Calculated properties

La2AlGe2 (space group C2/c, No. 15) by r2SCAN (remark: metallic, and in good metals electrons carry most of the heat) → B/G 1.61, longitudinal speed of sound 4.60 km/s, shear wave velocity 2.68 km/s, average speed of sound 2.97 km/s, Debye temperature T_D 305 K, amorphous limit of the lattice thermal conductivity 0.66 W/(m·K)
Ti5Cu6Al (space group Immm, No. 71) by optB88-vdW+SOC → net magnetic moment μ 0.33 μB per atom
Gd6FeCl10 (space group P-1, No. 2) by r2SCAN+rVV10 → E_hull 3 meV/atom, cohesive energy of the solid 4.72 eV/atom, calculated density 4.83 g/cm³
ScZr2Ni3Al3 (space group Amm2, No. 38) by r2SCAN → 3p-projected electron count per Al site in the occupied bands 2.5, Al 3p-band center vs. E_F (occupied states) -2.84 eV
C11H16N2O2S (space group P-1, No. 2) by r2SCAN+rVV10 → m*_DOS (electrons) 5.9 m_e, effective density of states for electrons at T = 300 K 3.6e+20 per cm³, E_CB2 − E_CB1 0.02 eV, hole effective mass 9.4 m_e, density of states effective mass of holes 7.5 m_e, valence band effective density of states N_v at 300 K 5.1e+20 per cm³
NiAs-type scandium monotelluride, (20-21)-oriented surface by PBEsol → surface energy 0.82 J m⁻²
V3Rh2Pt (space group P4/mmm) by r2SCAN → log-log slope of magnetic moment versus volume 8.66, hydrostatic bulk modulus 229 GPa
Ba2BiSbO6 (space group R-3) by HISS (remark: doubtful: the cell and its end members may not have kept one structure) → ΔH_mix relative to BaBiO3 (R-3) and BaSbO3 (R-3) -163.3 meV/atom
Zr2Pd2GaBi (space group I-42d) by r2SCAN → maximum thickness-shear-mode (TSM) coupling coefficient k² 0.3 %, maximum effective transverse piezoelectric coefficient e_31,f 0.20 C m⁻², energy-harvesting figure of merit FOM_max 0.18 GPa
Hf3Pt3Ge2C (space group I-4m2) by HSE06 → calculated electronic band gap 0.26 eV
PtScTaO6 (space group P4_2nm, No. 102) by r2SCAN+SOC → spin-orbit-induced spin splitting in the valence band 24 meV, spin splitting of the conduction band 0.00 meV, spin-splitting coefficient α_CB 0.11 eV Å
CrTa4S8 (space group P6_3/mmc, No. 194) by r2SCAN → shear modulus G 69.2 GPa, Young's modulus of elasticity 164 GPa, Poisson's coefficient ν 0.18, calculated density 7.37 g/cm³, hydrostatic bulk modulus 81.3 GPa, universal anisotropy index A^U 0.39
PbSi3Ge4 (space group R3m, No. 160) by HSE06 → volume 23.6 Å3/atom
Mn2FeCr3O8 (space group R-3m, No. 166) by r2SCAN+U → E_form -2.21 eV/atom
Y2Pt8Sb (space group Amm2, No. 38) by r2SCAN → mean atoms-in-molecules (AIM) charge on Y 1.92 e, mean atoms-in-molecules (AIM) charge on Pt -0.57 e, mean atoms-in-molecules (AIM) charge on Sb 0.69 e
Zn2(BO3)(OH) (space group P2_1, No. 4), (001)-oriented surface, H-terminated, with O beneath by r2SCAN → occupied surface-state energy relative to the VBM 0.11 eV, isotropic surface stress f (tensile positive) -0.3 N/m
Sc3Mn4Ge4 (space group Immm, No. 71), double counting: fixed, kelvin: 600 by r2SCAN+DMFT at 600 K with a fixed double counting, paramagnetic → energy gap from paramagnetic DMFT 0.0 eV, maximum single-axis long-lived local moment of the paramagnetic phase from DMFT 2.76 μ_B, highest DMFT-calculated instantaneous local moment along the quantization axis 3.14 μ_B
MgCdZn2Se2S2 (space group C2, No. 5) by LMBJ → calculated min. direct gap 3.126 eV
Ce11O20 (space group P-1) by HSE06 → calculated direct band gap 0.08 eV
phospham (space group P2_12_12_1, No. 19) by r2SCAN → 1D u_rms(P) at 298 K 0.061 Å, 1D u_rms(N) at 298 K 0.078 Å, 1D u_rms(H) at 298 K 0.162 Å
AgAu2PSe4 (space group I-42m, No. 121) by PET-MAD-S 1.6+D3(BJ) (machine-learned potential) → E_form 0.03 eV/atom
NaPuMo2O8 (space group I-4, No. 82) by HSE06 → calculated electronic band gap 2.40 eV
NpHCl2 (space group P63/mmc) by r2SCAN+rVV10 → magnitude of the Np spin magnetic moment with spin-orbit coupling 3.16 μ_B
C13H13FO4 (space group P2_1, No. 4) by r2SCAN+rVV10 → splitting of the top two valence bands 0.00 eV